DFT results

Formula; Space group; Method; Result
SrCoN3; C2/m; DFT-r2SCAN; "elastic constant (C44) 9.6 GPa; elastic constant (C55) 8.7 GPa; elastic constant (C66) 8.0 GPa; elastic constant (C15) 3.2 GPa; elastic constant (C25) -0.9 GPa; elastic constant (C35) 0.3 GPa"
Sr2Y3Sn4; P21/c; DFT-r2SCAN; "elastic constant (C44) 34.9 GPa; elastic constant (C55) 38.0 GPa; elastic constant (C66) 45.1 GPa; elastic constant (C15) -3.9 GPa; elastic constant (C25) -0.1 GPa; elastic constant (C35) -1.3 GPa"
Ca8PtIn2; C2/m; DFT-r2SCAN; "elastic constant (C11) 43.1 GPa; elastic constant (C12) 17.8 GPa; elastic constant (C13) 21.1 GPa; elastic constant (C22) 59.0 GPa; elastic constant (C23) 19.4 GPa; elastic constant (C33) 48.8 GPa"
LaScGe2O7; C2; DFT-r2SCAN; elastic constant (C46) 21.2 GPa
Ti2Pd3Pt; Cmmm; DFT-r2SCAN; "elastic constant (C11) 272 GPa; elastic constant (C12) 160 GPa; elastic constant (C13) 161 GPa; elastic constant (C22) 273 GPa; elastic constant (C23) 140 GPa; elastic constant (C33) 281 GPa"
C4H8Br2O2Zn; P21/c; r²SCAN+rVV10; elastic constant (C46) 0.8 GPa
NaNbS6; Cc; DFT-r2SCAN; "elastic constant (C11) 28.3 GPa; elastic constant (C12) 16.5 GPa; elastic constant (C13) 18.2 GPa; elastic constant (C22) 30.3 GPa; elastic constant (C23) 13.8 GPa; elastic constant (C33) 69.9 GPa"
ZnVO3; P-1; r²SCAN+U; "elastic constant (C45) 7.3 GPa; elastic constant (C46) -1.7 GPa; elastic constant (C56) -10.0 GPa"
CrNi15Zn4; P4/mmm; DFT-r2SCAN; "elastic constant (C11) 258 GPa; elastic constant (C12) 162 GPa; elastic constant (C13) 162 GPa; elastic constant (C33) 256 GPa; elastic constant (C44) 130 GPa; elastic constant (C66) 131 GPa"
Sc3SbO7; Cmcm; DFT-r2SCAN; "elastic constant (C44) 90.2 GPa; elastic constant (C55) 133 GPa; elastic constant (C66) 92.3 GPa"
Sc6CoP2; P-62m; DFT-r2SCAN; "elastic constant (C11) 156 GPa; elastic constant (C12) 69.3 GPa; elastic constant (C13) 59.5 GPa; elastic constant (C33) 134 GPa; elastic constant (C44) 66.2 GPa"
Zr5IrCu4; P4/mmm; DFT-r2SCAN; "elastic constant (C11) 168 GPa; elastic constant (C12) 132 GPa; elastic constant (C13) 115 GPa; elastic constant (C33) 177 GPa; elastic constant (C44) 48.8 GPa; elastic constant (C66) 55.0 GPa"